DFT results

formula & space group & system & theory & result \\
\hline
cerium nitride & Fm-3m & at 600 kelvin & r²SCAN & frequency ω at which the normalized cumulative κ$_{L}$ reaches 50% 83 cm^-1; frequency ω at which the normalized cumulative κ$_{L}$ reaches 90% 176 cm^-1 \\
trigallium heptachloride & Pna2$_{1}$ & - & r²SCAN+rVV10 & electron effective mass along [001] 2.1 m_0; effective electron mass in the b direction 3.0 m_0; electron effective mass m$_{e}$* along the a direction 3.3 m_0 \\